LaYO3 [R3c] was studied in r2SCAN meta-GGA, where its volume of the conventional unit cell (hexagonal axes) equals 472.2 Å³ and its number of atoms in the cell equals 30. Within r2SCAN meta-GGA, Rh3Ga4 [R-3m] is found to have a cell volume V (hexagonal axes, 21 atoms) of 310.8 Å³. PuIn [P4/mmm] was studied in r2SCAN meta-GGA, where its unit-cell volume equals 51.94 Å³ and its number of atoms in the cell equals 2. Mg3In [P63/mmc] was studied in AM05, where its cell volume V equals 177.0 Å³ and its number of formula units Z equals 2. Ga2Al3P4As [Imm2] was studied in SevenNet-0 (machine-learned potential), where its cell volume equals 426.9 Å³, its number of formula units Z equals 2 and its volume per atom equals 21.34 Å³. CsLiO2Cl [Cm] was studied in DFT (PBEsol), where its volume of the conventional unit cell equals 232.4 Å³ and its number of atoms in the cell equals 10. Within r2SCAN meta-GGA, CoNi [R-3m] is found to have a unit cell volume (hexagonal axes) of 63.60 Å³ and a number of atoms in the cell of 6. Ti4Ag5Au [Amm2] was studied in MACE-MPA-0 (machine-learned potential), where its volume of the unit cell equals 349.0 Å³, its number of atoms in the cell equals 20 and its volume per atom equals 17.45 Å³.